DFT results

- HgBaGe2Se6 (C2, no. 5): DFT (PBE) volume of the conventional unit cell 624.2 Å³, number of formula units Z 2
- Sn2LaSb (P4/mmm, no. 123): rev-vdW-DF2 volume of the conventional unit cell 110.5 Å³, number of atoms in the cell 4, volume per atom 27.62 Å³